## β′-MoO3 in P21/c
r2SCAN meta-GGA results
D_calc: 4.44 g cm⁻³
energy above the lowest-energy combination of other phases: -32 meV atom⁻¹
observed: MoO3 (molybdite, orthorhombic, Pnma): density = 4.692 g/cm³ (294 K)

## rhombohedral As₁₆Pd₅Pt₃ in R-3
r2SCAN meta-GGA results
D_calc: 8.81 g cm⁻³
energy above the lowest-energy combination of other phases: 0 meV atom⁻¹
cohesive energy (E_coh): 3.90 eV atom⁻¹
density of states at the Fermi level: 0.05 per eV per atom